Ag2Cl6HgK2 in C2/m, monoclinic was studied in r²SCAN + spin-orbit coupling, where its spin splitting ΔE_VB equals 0.00 meV, its α (VB spin splitting) equals 0.00 eV Å, its magnitude of the conduction-band spin splitting equals 0.00 meV and its conduction band spin splitting parameter α_c equals 0.00 eV Å. Within r²SCAN + spin-orbit coupling, C24H26Br2Si2 in P-1, triclinic is found to have a spin splitting ΔE_VB of 0.00 meV, an α (VB spin splitting) of 0.00 eV Å, a magnitude of the conduction-band spin splitting of 0.00 meV and a conduction band spin splitting parameter α_c of 0.00 eV Å. Within r²SCAN + spin-orbit coupling, InGaGeF6 in P3m1 is found to have a spin splitting ΔE_VB of 2 meV and a magnitude of the conduction-band spin splitting of 18 meV. AsF3GaH2O4Rb in C2/c, monoclinic was studied in r²SCAN + spin-orbit coupling, where its spin splitting ΔE_VB equals 0.00 meV, its α (VB spin splitting) equals 0.00 eV Å, its magnitude of the conduction-band spin splitting equals 0.00 meV and its conduction band spin splitting parameter α_c equals 0.00 eV Å. Within r²SCAN + spin-orbit coupling, PbS in Pnma, orthorhombic is found to have a spin splitting ΔE_VB of 0.00 meV, an α (VB spin splitting) of 0.00 eV Å, a magnitude of the conduction-band spin splitting of 0.00 meV and a conduction band spin splitting parameter α_c of 0.00 eV Å. Within r²SCAN + spin-orbit coupling, CrMg2N4Zn in I-42m, tetragonal is found to have a spin splitting ΔE_VB of 2 meV, a magnitude of the conduction-band spin splitting of 0.00 meV and a conduction band spin splitting parameter α_c of 0.05 eV Å. Within r²SCAN + spin-orbit coupling, ZrTiRh2Bi2 in Pm is found to have a spin splitting ΔE_VB of 0.00 meV, a magnitude of the conduction-band spin splitting of 0.00 meV and a conduction band spin splitting parameter α_c of 0.05 eV Å. Fr3Mg2H7 in I4/mmm was studied in r²SCAN + spin-orbit coupling, where its spin splitting ΔE_VB equals 0.00 meV, its α (VB spin splitting) equals 0.00 eV Å, its magnitude of the conduction-band spin splitting equals 0.00 meV and its conduction band spin splitting parameter α_c equals 0.00 eV Å. Al3CaLaO7 in P21, monoclinic was studied in r²SCAN + spin-orbit coupling, where its spin splitting ΔE_VB equals 9 meV and its magnitude of the conduction-band spin splitting equals 0.00 meV. Within r²SCAN + spin-orbit coupling, α-Cs2CdI4 in P21/m is found to have a spin splitting ΔE_VB of 0.00 meV, an α (VB spin splitting) of 0.00 eV Å, a magnitude of the conduction-band spin splitting of 0.00 meV and a conduction band spin splitting parameter α_c of 0.00 eV Å. Within r²SCAN + spin-orbit coupling, B4Li6O12Zn3 in P-1, triclinic is found to have a spin splitting ΔE_VB of 0.00 meV, an α (VB spin splitting) of 0.00 eV Å, a magnitude of the conduction-band spin splitting of 0.00 meV and a conduction band spin splitting parameter α_c of 0.00 eV Å. B2BaMg2O6 in P-1, triclinic was studied in r²SCAN + spin-orbit coupling, where its spin splitting ΔE_VB equals 0.00 meV, its α (VB spin splitting) equals 0.00 eV Å, its magnitude of the conduction-band spin splitting equals 0.00 meV and its conduction band spin splitting parameter α_c equals 0.00 eV Å. Ba3(UO2)2(As2O7)(AsO4)2 in C2/c was studied in r²SCAN + spin-orbit coupling, where its spin splitting ΔE_VB equals 0.00 meV, its α (VB spin splitting) equals 0.00 eV Å, its magnitude of the conduction-band spin splitting equals 0.00 meV and its conduction band spin splitting parameter α_c equals 0.00 eV Å. K7O24S6Ta in R-3, rhombohedral was studied in r²SCAN + spin-orbit coupling, where its spin splitting ΔE_VB equals 0.00 meV, its α (VB spin splitting) equals 0.00 eV Å, its magnitude of the conduction-band spin splitting equals 0.00 meV and its conduction band spin splitting parameter α_c equals 0.00 eV Å. Within r²SCAN + spin-orbit coupling, AcBrLa2O4 in P4/mmm, tetragonal is found to have a spin splitting ΔE_VB of 0.00 meV, an α (VB spin splitting) of 0.00 eV Å, a magnitude of the conduction-band spin splitting of 0.00 meV and a conduction band spin splitting parameter α_c of 0.00 eV Å. H8Li3N4Na in I-4, tetragonal was studied in r²SCAN + spin-orbit coupling, where its spin splitting ΔE_VB equals 0.00 meV and its magnitude of the conduction-band spin splitting equals 0.00 meV.